First-principles data

* (CH3NH3)2NaRuCl6 in C2/m: r2SCAN+rVV10 unit cell volume (Z = 2) 601.9 Å³, volume per atom 12.54 Å³
* RhCo6 in Cmcm: GGA-PBEsol unit cell volume (28 atoms) 325.6 Å³
* güggenite (Cu2MgO3): r2SCAN+U unit cell volume (Z = 2) 118.9 Å³
* CdAs2 in P41212: HSE06 unit cell volume (Z = 8) 662.2 Å³
* ordered LiBr0.5I0.5 in P4/mmm, no. 123: r2SCAN0 unit cell volume 94.57 Å³, number of atoms in the cell 4
* Mg3Y3ZnSi2 in P-62m, no. 189: r²SCAN unit cell volume (Z = 1) 194.0 Å³
* Rh6Pt3Sn in R-3m, no. 166: r²SCAN unit cell volume (hexagonal axes) 887.4 Å³, number of atoms in the cell 60
* NiAgIn in P3m1, no. 156: r²SCAN unit cell volume (Z = 2) 96.10 Å³, volume per atom 16.02 Å³
* BiMg2Se3F in P21/m, no. 11: r2SCAN+rVV10 unit cell volume (14 atoms) 349.3 Å³
* W3GaN in Pm-3m, no. 221: GGA-PBEsol unit cell volume 68.10 Å³, number of atoms in the cell 5, volume per atom 13.62 Å³
* SnWS2Se2 in P-3m1, no. 164: rev-vdW-DF2 unit cell volume (6 atoms) 130.4 Å³, volume per atom 21.73 Å³
* Ba2CaZn in Cmm2: GGA-PBEsol (remark: doubtful: it relaxed to a cell whose proportions differ from the given one's by over 8%) unit cell volume 314.3 Å³, number of atoms in the cell 8, volume per atom 39.29 Å³
* Sr2Ag2PAs in P-6m2, no. 187: HSE06 unit cell volume (6 atoms) 145.5 Å³, volume per atom 24.26 Å³
* ZnN6 in P21/c, no. 14: r2SCAN+rVV10 unit cell volume (28 atoms) 373.7 Å³
* Fe2P2O7 in C2/m, no. 12: r²SCAN unit cell volume 240.4 Å³, number of formula units Z 2, volume per atom 10.93 Å³
* Ti8CdCu3 in C2/m: GGA-PBEsol unit cell volume (Z = 2) 373.7 Å³
* Na2TiF6 in P-3m1, no. 164: LDA+U unit cell volume (9 atoms) 103.2 Å³, volume per atom 11.46 Å³
* δ-Pd2Al3 in P-3m1, no. 164: GGA-PBE unit cell volume (5 atoms) 81.28 Å³, volume per atom 16.26 Å³
* ordered Ba0.75Sr0.25O2 in Fmmm, no. 69: GGA-PBEsol unit cell volume 815.4 Å³, number of atoms in the cell 48
* C2N2O in Cmce, no. 64: HSE06+D3 (remark: doubtful: two programs disagree under rVV10) unit cell volume (Z = 8) 717.0 Å³
* Ni2Rh9Pt in P4/mmm, no. 123: r²SCAN unit cell volume (12 atoms) 161.8 Å³, volume per atom 13.48 Å³
* MgK2ZnH2F4 in I4/mmm, no. 139: LDA unit cell volume 246.6 Å³, number of formula units Z 2, volume per atom 12.33 Å³
* AsS in C2/c, no. 15: rev-vdW-DF2 unit cell volume 794.8 Å³, number of atoms in the cell 32
* Ti5Ge3 in P63/mcm, no. 193: MACE-MPA-0 (a learned potential that was trained on PBE), at its own relaxed structure and not DFT's unit cell volume 260.0 Å³, number of atoms in the cell 16
* RbCoFeCl6 in C2, no. 5: r2SCAN+U+rVV10 unit cell volume (Z = 2) 493.9 Å³
* half-Heusler HfPdSn in F-43m: optB88-vdW unit cell volume (Z = 4) 255.6 Å³, volume per atom 21.30 Å³
* TlInSe2 in I-4m2, no. 119: HSEsol unit cell volume (Z = 2) 225.4 Å³
* BaPtTe in P63/mmc, no. 194: GGA-PBE unit cell volume (6 atoms) 177.9 Å³, volume per atom 29.65 Å³
* La6Pb3O2 in I4/mmm, no. 139: GGA-PBEsol unit cell volume 629.3 Å³, number of formula units Z 2
* Hg3Sn2Se2Te3 in C2/m, no. 12: GGA-PBEsol unit cell volume 532.7 Å³, number of atoms in the cell 20
* Ga3NAs2 in Pmm2: MACE-MPA-0 (machine-learned potential) unit cell volume (Z = 2) 231.0 Å³
* Cd5S4Se in I-4, no. 82: HSE06 unit cell volume 524.1 Å³, number of formula units Z 2